Calculated properties

a-Al₂₅Si₁₂.₅O₆₂.₅, phosphorus at the silicon position (P_{Si}), mean over sites / hybrid DFT (HSE06) (remark: this method failed its lab check; a learned potential made the glass; HSE06 spreads holes too much in silica) / effective correlation energy U (charge 0) -1.73 eV